First-principles data

At the r²SCAN+rVV10 with HSE06 band edges level, a CoAsS(100) [Pca21]/WSe2(0001) [P63/mmc] heterostructure, coincidence cell 2 shows a band offset VBM(CoAsS) − VBM(WSe2) of -0.770 eV and a band offset CBM(CoAsS) − CBM(WSe2) of -0.402 eV. According to r²SCAN+rVV10 with HSE06 band edges, a BaTiSi3O9(0001) [P-6c2]/MoS2(0001) [R3m] heterostructure has a band offset VBM(BaTiSi3O9) − VBM(MoS2) of -2.28 eV and a band offset CBM(BaTiSi3O9) − CBM(MoS2) of 1.37 eV.